First-principles data

1. K2B12H12 in Fm-3: r²SCAN shifted to the HSE06 gap E_onset (direct absorption, α = 10/μm) 7.77 eV, α at 589 nm (direct transitions only) 0.00 per μm, ideal PCE at 0.5 μm absorber thickness (direct transitions only) 0.0 %